Calculated properties

When cubic Sr6AlFeO2 (Fm-3m) (uniaxial strain ∥ [111]: -0.5%) is calculated with PBEsol, the lowest ω_opt(Γ) (< 0 if imaginary) is -36.48 cm^-1.